First-principles data

Cu3Ti-type SnCu3 by r2SCAN+rVV10 → unit-cell volume 110.6 Å³, number of formula units Z 2
U3ReO12 (uranium rhenium oxide) (Im-3m) by PET-OMat-S (machine-learned potential) → unit-cell volume 548.1 Å³, number of atoms in the cell 32